DFT results

Crystal, Symmetry, Theory, Result
SrPd9Al2, I41/amd, r2SCAN meta-GGA, strontium 4d density of states at the Fermi energy per eV per strontium atom 0.21; palladium 4d density of states at the Fermi energy per eV per palladium atom 0.32; aluminum 3p density of states at the Fermi energy per eV per aluminum atom 0.18
UCe6S12, "R-3, #148", r2SCAN+rVV10, cerium 5d density of states at the Fermi energy per eV per cerium atom 0.016; cerium 4f density of states at the Fermi energy per eV per cerium atom 3.20; uranium 6d density of states at the Fermi energy per eV per uranium atom 0.059; uranium 5f density of states at the Fermi energy per eV per uranium atom 0.45; sulfur 3p density of states at the Fermi energy per eV per sulfur atom 0.014
Hf7As4, C2/m, r2SCAN meta-GGA, hafnium 5d density of states at the Fermi energy per eV per hafnium atom 0.61; arsenic 4s density of states at the Fermi energy per eV per arsenic atom 0.008; arsenic 4p density of states at the Fermi energy per eV per arsenic atom 0.065
Ca2ZnIn8, P4/mmm, r2SCAN meta-GGA, calcium 3d density of states at the Fermi energy per eV per calcium atom 0.38; zinc 3d density of states at the Fermi energy per eV per zinc atom 0.015; indium 5s density of states at the Fermi energy per eV per indium atom 0.11; indium 5p density of states at the Fermi energy per eV per indium atom 0.34
Ga2Co2YLa, "P-3m1, #164", r2SCAN meta-GGA, lanthanum 5d density of states at the Fermi energy per eV per lanthanum atom 0.84; lanthanum 4f density of states at the Fermi energy per eV per lanthanum atom 0.12; yttrium 4d density of states at the Fermi energy per eV per yttrium atom 0.64; cobalt 3d density of states at the Fermi energy per eV per cobalt atom 0.99; gallium 4s density of states at the Fermi energy per eV per gallium atom 0.024; gallium 4p density of states at the Fermi energy per eV per gallium atom 0.64
HfNbAg2Ge4, P4mm, r2SCAN meta-GGA, hafnium 5d density of states at the Fermi energy per eV per hafnium atom 0.36; niobium 4d density of states at the Fermi energy per eV per niobium atom 0.46; silver 4d density of states at the Fermi energy per eV per silver atom 0.036; germanium 4s density of states at the Fermi energy per eV per germanium atom 0.026; germanium 4p density of states at the Fermi energy per eV per germanium atom 0.19
BaCaAuSi3, Fmmm, r2SCAN meta-GGA, barium 5d density of states at the Fermi energy per eV per barium atom 0.33; calcium 3d density of states at the Fermi energy per eV per calcium atom 0.16; gold 5d density of states at the Fermi energy per eV per gold atom 0.022; silicon 3p density of states at the Fermi energy per eV per silicon atom 0.14
Ga4Ir5La2, "Fmmm, #69", r2SCAN meta-GGA, lanthanum 5d density of states at the Fermi energy per eV per lanthanum atom 0.44; lanthanum 4f density of states at the Fermi energy per eV per lanthanum atom 0.051; iridium 5d density of states at the Fermi energy per eV per iridium atom 0.42; gallium 4s density of states at the Fermi energy per eV per gallium atom 0.038; gallium 4p density of states at the Fermi energy per eV per gallium atom 0.23
Zn2Au2AgSc, "P-3m1, #164", r2SCAN meta-GGA, scandium 3d density of states at the Fermi energy per eV per scandium atom 0.97; silver 4d density of states at the Fermi energy per eV per silver atom 0.051; gold 5d density of states at the Fermi energy per eV per gold atom 0.067; zinc 3d density of states at the Fermi energy per eV per zinc atom 0.007
La3B2N3, P2/m, r2SCAN meta-GGA, lanthanum 5d density of states at the Fermi energy per eV per lanthanum atom 0.26; lanthanum 4f density of states at the Fermi energy per eV per lanthanum atom 0.051; boron 2p density of states at the Fermi energy per eV per boron atom 0.20; nitrogen 2p density of states at the Fermi energy per eV per nitrogen atom 0.072
ScZr4Cu, P4/mmm, r2SCAN meta-GGA, scandium 3d density of states at the Fermi energy per eV per scandium atom 1.17; zirconium 4d density of states at the Fermi energy per eV per zirconium atom 0.91; copper 3d density of states at the Fermi energy per eV per copper atom 0.11
GaMg2As, "R-3m, #166", r2SCAN meta-GGA, gallium 4s density of states at the Fermi energy per eV per gallium atom 0.068; gallium 4p density of states at the Fermi energy per eV per gallium atom 0.72; arsenic 4s density of states at the Fermi energy per eV per arsenic atom 0.012; arsenic 4p density of states at the Fermi energy per eV per arsenic atom 0.055
Nb2FePd9, P4/mmm, r2SCAN meta-GGA, niobium 4d density of states at the Fermi energy per eV per niobium atom 0.96; iron 3d density of states at the Fermi energy per eV per iron atom 0.38; palladium 4d density of states at the Fermi energy per eV per palladium atom 0.097
Sn4AlAu3Ba2, "P-4m2, #115", r2SCAN meta-GGA, barium 5d density of states at the Fermi energy per eV per barium atom 0.33; gold 5d density of states at the Fermi energy per eV per gold atom 0.11; aluminum 3p density of states at the Fermi energy per eV per aluminum atom 0.15; tin 5s density of states at the Fermi energy per eV per tin atom 0.054; tin 5p density of states at the Fermi energy per eV per tin atom 0.46
Pt14RhV, "P4/mmm, #123", r2SCAN meta-GGA, vanadium 3d density of states at the Fermi energy per eV per vanadium atom 1.12; rhodium 4d density of states at the Fermi energy per eV per rhodium atom 2.08; platinum 5d density of states at the Fermi energy per eV per platinum atom 1.19
Mg3CuGa12, P4/mmm, r2SCAN meta-GGA, copper 3d density of states at the Fermi energy per eV per copper atom 0.12; gallium 4s density of states at the Fermi energy per eV per gallium atom 0.13; gallium 4p density of states at the Fermi energy per eV per gallium atom 0.28
Ba2AgBi2, C2/m, r2SCAN+rVV10, barium 5d density of states at the Fermi energy per eV per barium atom 0.033; silver 4d density of states at the Fermi energy per eV per silver atom 0.007; bismuth 6s density of states at the Fermi energy per eV per bismuth atom 0.008; bismuth 6p density of states at the Fermi energy per eV per bismuth atom 0.056
Cr2CdYO8, "I-4m2, #119", r2SCAN+U, yttrium 4d density of states at the Fermi energy per eV per yttrium atom 0.027; cadmium 4d density of states at the Fermi energy per eV per cadmium atom 0.001; chromium 3d density of states at the Fermi energy per eV per chromium atom 0.20; oxygen 2p density of states at the Fermi energy per eV per oxygen atom 0.041
V2NpNa3Se6, "C2/m, #12", r2SCAN meta-GGA, neptunium 6d density of states at the Fermi energy per eV per neptunium atom 0.085; neptunium 5f density of states at the Fermi energy per eV per neptunium atom 0.62; vanadium 3d density of states at the Fermi energy per eV per vanadium atom 3.22; selenium 4p density of states at the Fermi energy per eV per selenium atom 0.12
Rh3Mg2Y, "P-3m1, #164", r2SCAN meta-GGA, yttrium 4d density of states at the Fermi energy per eV per yttrium atom 0.29; rhodium 4d density of states at the Fermi energy per eV per rhodium atom 0.58
In5MgCa6, "Cmmm, #65", r2SCAN meta-GGA, calcium 3d density of states at the Fermi energy per eV per calcium atom 0.35; indium 5s density of states at the Fermi energy per eV per indium atom 0.042; indium 5p density of states at the Fermi energy per eV per indium atom 0.55
AgPdCa4, "P4/mcc, #124", r2SCAN meta-GGA, calcium 3d density of states at the Fermi energy per eV per calcium atom 0.50; palladium 4d density of states at the Fermi energy per eV per palladium atom 0.13; silver 4d density of states at the Fermi energy per eV per silver atom 0.024
Al3Sr3Ge2, "Cmcm, #63", r2SCAN meta-GGA, strontium 4d density of states at the Fermi energy per eV per strontium atom 0.41; aluminum 3p density of states at the Fermi energy per eV per aluminum atom 0.30; germanium 4s density of states at the Fermi energy per eV per germanium atom 0.023; germanium 4p density of states at the Fermi energy per eV per germanium atom 0.11
BaAlSn, P-6m2, r2SCAN meta-GGA, barium 5d density of states at the Fermi energy per eV per barium atom 0.71; aluminum 3p density of states at the Fermi energy per eV per aluminum atom 0.35; tin 5s density of states at the Fermi energy per eV per tin atom 0.022; tin 5p density of states at the Fermi energy per eV per tin atom 0.18